DFT results

Within PET-OMAD-S+D3(BJ) (machine-learned potential), tetragonal RbMg4Bi3 in P4/mmm, #123 is found to have a cell volume V of 237.6 Å³, a number of formula units Z of 1 and a volume per atom of 29.71 Å³. triclinic BaGa2SiSe6 in P1, #1 was studied in r2SCAN, where its cell volume V equals 269.3 Å³, its number of formula units Z equals 1 and its volume per atom equals 26.93 Å³. zircon-type ErVO4 was studied in vdW-DF-cx, where its cell volume V (Z = 4) equals 310.6 Å³ and its volume per atom equals 12.94 Å³. Within WC, cubic AuAgCuZn in F-43m, #216 is found to have a cell volume V of 234.2 Å³ and a number of formula units Z of 4. GaGeAt in Cmcm was studied in r²SCAN+rVV10, where its cell volume V equals 373.4 Å³ and its number of atoms in the cell equals 12. Within PBEsol, orthorhombic ordered Mg0.6Cd0.4O in Immm, #71 is found to have a cell volume V (20 atoms) of 217.3 Å³. Within AM05, monoclinic TaNbP4 in Cm, #8 is found to have a cell volume V of 186.5 Å³ and a number of formula units Z of 2. Within PET-OMat-S (machine-learned potential), monoclinic LaYO3 in Cm, #8 is found to have a cell volume V (30 atoms) of 466.2 Å³. Within r2SCAN, monoclinic Zr4C3O in C2/m, #12 is found to have a cell volume V (Z = 2) of 205.6 Å³. cubic ScPd2Ga in Fm-3m, #225 was studied in rev-vdW-DF2, where its cell volume V equals 257.1 Å³ and its number of atoms in the cell equals 16. BeCdSe2 in P-4m2 was studied in LAK, where its cell volume V (4 atoms) equals 93.75 Å³. orthorhombic Ni2CuAgC8N8 in Amm2, #38 was studied in r²SCAN+D3(BJ), where its cell volume V (Z = 2) equals 614.7 Å³. orthorhombic TiNbSiGe in Pmm2, #25 was studied in PBEsol, where its cell volume V (4 atoms) equals 61.88 Å³ and its volume per atom equals 15.47 Å³. Within HSE06, B2 NiMn is found to have a cell volume V of 25.92 Å³ and a number of formula units Z of 1. Within PBEsol+D3, MgZn3Se2S2 in Cmm2 is found to have a cell volume V (16 atoms) of 344.3 Å³. PtCdSn in F-43m was studied in BEEF-vdW, where its cell volume V equals 276.5 Å³ and its number of formula units Z equals 4.